DFT results

According to OFR2, MoO2 (space group Fm-3m) (remark: doubtful: it includes the strain energy of another functional's geometry) has a ΔE relative to Pa3̄ of -51.85 meV per atom.